Simulation summary

Within harmonic phonons (r²SCAN+U, with PBEsol+U's Born charges), Mg₄WO₅ (magnesium tungsten oxide) [I4/m] is found to have a lowest phonon frequency ω_min in r2SCAN+U (negative if imaginary, otherwise set to 0) of 0 cm⁻¹, a highest lattice vibrational frequency from r2SCAN with a Hubbard U correction of 722 cm⁻¹, an average phonon frequency (r2SCAN+U) of 360 cm⁻¹, a r2SCAN+U top-to-bottom frequency ratio of the first phonon gap (1 if gapless) of 1.03, a zero-point vibrational energy (ZPVE) calculated with r2SCAN+U of 67.0 meV atom⁻¹ and a phonon entropy at 298 K calculated with r²SCAN+U of 165 J/(mol K).
Within harmonic phonons (r²SCAN+U, with PBEsol+U's Born charges), cobaltous fluoride (CoF2) [Fm3̄m] is found to have a lowest phonon frequency ω_min in r2SCAN+U (negative if imaginary, otherwise set to 0) of 0 cm⁻¹, a highest lattice vibrational frequency from r2SCAN with a Hubbard U correction of 475 cm⁻¹, an average phonon frequency (r2SCAN+U) of 271 cm⁻¹, a r2SCAN+U top-to-bottom frequency ratio of the first phonon gap (1 if gapless) of 1, a zero-point vibrational energy (ZPVE) calculated with r2SCAN+U of 50.5 meV atom⁻¹ and a phonon entropy at 298 K calculated with r²SCAN+U of 68.4 J/(mol K). Experimentally, CoF2 (rutile, P42/mnm) has a standard entropy of 19.59 cal/(mol K) (298 K).